SrCaSn$_2$O$_6$ (#123) was studied in PBE, where its volume of the unit cell equals 139.6 Å³, its number of atoms in the cell equals 10 and its volume per atom equals 13.96 Å³.
Within r2SCAN, Sr$_4$SbAs (#63) is found to have a volume of the unit cell of 850.4 Å³, a number of formula units Z of 4 and a volume per atom of 35.43 Å³.
Within r²SCAN+rVV10, CuZnPS$_4$ (#82) is found to have a volume of the unit cell (Z = 2) of 273.1 Å³ and a volume per atom of 19.51 Å³.
Ag3In2BiO6 (C2/m) was studied in r²SCAN+rVV10, where its volume of the unit cell equals 375.4 Å³ and its number of atoms in the cell equals 24.
Within GFN1-xTB (tight binding), InAl$_3$P$_4$ (#121) is found to have a volume of the unit cell of 361.7 Å³ and a number of formula units Z of 2.
lithium hexafluoroferrate(III) (#146) was studied in r²SCANh, where its volume of the unit cell (hexagonal axes) equals 291.9 Å³ and its number of formula units Z equals 3.
Ag2ZnAlTe4 (Aem2) was studied in r2SCAN, where its volume of the unit cell (32 atoms) equals 969.4 Å³.
Mo2CrTiN4 (P-3m1) was studied in r2SCAN, where its volume of the unit cell equals 75.58 Å³ and its number of formula units Z equals 1.
Within r2SCAN, ZrMo$_3$ (#123) is found to have a volume of the unit cell (Z = 1) of 67.96 Å³ and a volume per atom of 16.99 Å³.
Cs3RbZn2Ge2 (Pm) was studied in r2SCAN, where its volume of the unit cell equals 301.8 Å³, its number of formula units Z equals 1 and its volume per atom equals 37.72 Å³.
Within MACE-MPA-0 (machine-learned potential), LuCuO$_2$ (#166) is found to have a volume of the unit cell (hexagonal axes) of 176.1 Å³ and a number of formula units Z of 3.
CsHO (#36) was studied in LDA, where its volume of the unit cell (12 atoms) equals 198.0 Å³.